{"compound": "K2LiAlH6", "space_group": "R-3m, rhombohedral", "method": "r²SCAN", "effective longitudinal optical phonon frequency [meV]": 104}
{"compound": "TiNiGeSi", "space_group": "Pmn2_1, orthorhombic", "method": "r²SCAN", "cell length a [Å]": 3.824, "unit-cell parameter b [Å]": 5.639, "length of lattice vector c [Å]": 5.050, "crystallographic density Dx [g cm⁻³]": 6.321, "mean nearest-neighbour distance [Å]": 2.415}
{"compound": "amorphous Si75Zr25 oxide", "method": "r2SCAN+rVV10", "remark": "a learned potential made the glass", "harmonic vibrational heat capacity per unit mass at 100 K [kJ/(kg K)]": 0.235, "harmonic vibrational heat capacity per unit mass at 150 K [kJ/(kg K)]": 0.362, "harmonic vibrational heat capacity per unit mass at 200 K [kJ/(kg K)]": 0.466, "harmonic vibrational heat capacity per unit mass at 250 K [kJ/(kg K)]": 0.551, "harmonic vibrational heat capacity per unit mass at 300 K [kJ/(kg K)]": 0.621, "harmonic vibrational heat capacity per unit mass at 400 K [kJ/(kg K)]": 0.726}
{"compound": "SrMg4Ga2", "space_group": "Cmmm, orthorhombic", "method": "r2SCAN+SOC", "remark": "doubtful: it includes the strain energy of another functional's geometry", "ΔEf [eV per atom]": -0.27}
{"compound": "Sr2CoReO6", "space_group": "R-3, rhombohedral", "method": "r2SCAN+U", "first-neighbor distance r(Re–O) [Å]": 1.91, "first-neighbor distance r(Co–O) [Å]": 2.07, "first-neighbor distance r(Sr–O) [Å]": 2.56}
{"compound": "C2O3F6", "space_group": "P-1, triclinic", "method": "HSE06", "computed E_gap [eV]": 7.40}
{"compound": "Fe0.57Si0.2P0.18B0.05 glass", "method": "r²SCAN", "remark": "a learned potential made the glass; this method failed its lab check", "vibrational contribution to the thermal conductivity at 300 K [W m⁻¹ K⁻¹]": 0.78}
{"compound": "LiAlSiS4", "space_group": "I222", "method": "r²SCAN", "cell volume per atom [Å³ per atom]": 22.7}